First-principles data

Within MACE-MPA-0 (machine-learned potential), ScC3O6H3 (space group R3m, rhombohedral) is found to have a formation enthalpy of -1.51 eV/atom.
Measurements on unstrained Cu2SiTe4Zn (stannite, I-42m) find a band gap of 1.47 eV (300 K, direct). stannite Cu2SiTe4Zn (space group I-42m, tetragonal) ((001) biaxial strain, ε = +2.4%) was studied in OFR2, where its calculated energy band gap equals 0.29 eV.
Ba3NaO6Pa (space group R-3c, rhombohedral) (at 300 kelvin) was studied in r2SCAN meta-GGA, where its lattice thermal conductivity (κl) along [100] equals 2.2 W m-1 K-1, its lattice thermal conductivity along the b axis equals 2.2 W m-1 K-1 and its κL,c equals 2.5 W m-1 K-1.
P-3m1 ZrS2(0001) on P63mc ZnO(0001)B, fit 2 was studied in r2SCAN+rVV10, where its ideal work of separation (W_sep) equals 0.650 J m-2 and its shortest nearest-neighbour distance across the interface equals 2.26 Å.
BaGeAs (space group P-6m2) was studied in r2SCAN+rVV10 (remark: metallic, and in good metals electrons carry most of the heat), where its Wiedemann–Franz estimate of the electron thermal conductivity in PBEsol at room temperature equals 15 W m-1 K-1, its bulk/shear modulus ratio equals 3.08, its P-wave velocity VP equals 3.47 km/s, its transverse sound velocity equals 1.65 km/s, its mean sound velocity vm equals 1.86 km/s, its Debye temperature TD equals 181 K and its κL,min equals 0.40 W m-1 K-1.
The (010) face of BeHg4Te5 (space group Cm, monoclinic) (film thickness 4.5 Å) was studied in HSEsol, where its calculated minimum direct band gap equals 2.186 eV.
Within r2SCAN+rVV10, C16H38I2N4O2 (space group P-1, triclinic) is found to have an elastic modulus c45 of -1.3 GPa, an elastic modulus c46 of -0.7 GPa and an elastic modulus c56 of 0.8 GPa.
C10H6Cl6CuN2 (space group C2/c, monoclinic) was studied in r2SCAN+rVV10, where its energy above the hull (EAH) equals 234 meV/atom, its crystal binding energy relative to isolated atoms equals 4.67 eV/atom and its ρ equals 2.01 g/cc.
AsCNbV (space group P-3m1, trigonal) was studied in r2SCAN meta-GGA, where its density of states at the Fermi energy equals 0.46 per eV per atom.
Within r2SCAN+U, KMnF3 (space group I4/mcm) is found to have a net magnetic moment μ of 0.00 μ_B/atom.
Within r2SCAN+rVV10, Cu3Al (001) (Pmmn)/WO3 (001) (P4/nmm) (remark: this method failed a lab check: work of separation) is found to have an ideal work of separation (W_sep) of 1.21 J m-2.
Within r2SCAN+rVV10, C16H11OCl (space group P1, triclinic) is found to have a compression modulus of 12 GPa.
Within r2SCAN+rVV10, FrRbTe (space group Pnma, orthorhombic) is found to have an avg. Bader charge (Fr) of 0.73 e, an avg. Bader charge (Rb) of 0.75 e and an avg. Bader charge (Te) of -1.47 e.
Ag5BiSe4 (space group Immm) was studied in HSE06 with spin–orbit coupling, where its σa/τ (undoped, 300 K) equals 0.0042 ×10¹⁸ per Ω m s, its σa/τ (undoped, 600 K) equals 0.57 ×10¹⁸ per Ω m s, its σa/τ (undoped, 900 K) equals 3.4 ×10¹⁸ per Ω m s, its undoped conductivity σ along lattice vector b divided by scattering time τ at room temperature equals 0.0024 ×10¹⁸ per Ω m s, its undoped conductivity σ along lattice vector b divided by scattering time τ at 600 K equals 0.30 ×10¹⁸ per Ω m s and its undoped conductivity σ along lattice vector b divided by scattering time τ at 900 K equals 1.7 ×10¹⁸ per Ω m s.
NbPd5Zn4 (space group P4/mmm, tetragonal) was studied in r2SCAN meta-GGA, where its Nb-4d N(EF) per eV per Nb atom equals 1.22, its Pd-4d N(EF) per eV per Pd atom equals 0.18 and its Zn-3d N(EF) per eV per Zn atom equals 0.007.
ZnIn2Te2Se2 (space group P1) (at 600 K) was studied in r2SCAN+rVV10, where its median heat-carrier MFP equals 38 nm, its median heat-carrier speed equals 1.7 km/s and its median phonon lifetime (heat-carrying modes) equals 19 ps.
C2SeTe3Y6 (space group C2/m, monoclinic) was studied in r2SCAN meta-GGA, where its Y-4d N(EF) per eV per Y atom equals 0.70, its C-2p N(EF) per eV per C atom equals 0.071, its Te-5s N(EF) per eV per Te atom equals 0.006, its Te-5p N(EF) per eV per Te atom equals 0.071 and its Se-4p N(EF) per eV per Se atom equals 0.048.
Within r2SCAN with HSE06 band edges, an YSi3 gate on a-HfO2 (remark: a learned potential made the glass; doubtful) is found to have a p-type Schottky barrier of 4.34 eV.
Measurements on NiO4W (P2/c) find a formation enthalpy of -1.958 eV/atom (298 K). wolframite NiO4W was studied in vdW-DF2, where its formation enthalpy equals -2.03 eV/atom.
CGe2La2Sc2 (space group I4/mmm, tetragonal) was studied in r2SCAN meta-GGA, where its solar energy absorption of an opaque layer equals 55 %, its VLT (10 nm film) equals 36 %, its hyperbolic spectral bandwidth Δ(ħω) equals 0.00 eV and its mean interband ε″ (800–2500 nm) equals 19.
Within r2SCAN meta-GGA, B2 IrAl (space group Pm-3m) is found to have an avg. Bader charge (Ir) of -2.29 e and an avg. Bader charge (Al) of 2.29 e.
Within r2SCAN+rVV10, Sb3SrZn3 (space group R-3, rhombohedral) is found to have a minimum zinc–antimony bond distance d_min of 2.68 Å and a minimum strontium–antimony bond distance d_min of 3.31 Å.
Zr2ZnAs (space group Amm2) was studied in r2SCAN meta-GGA, where its formation enthalpy equals -0.84 eV/atom.
Hf2ReRh (space group Fm-3m, cubic) was studied in r2SCAN meta-GGA, where its avg. Bader charge (Hf) equals 1.58 e, its avg. Bader charge (Re) equals -1.72 e and its avg. Bader charge (Rh) equals -1.43 e.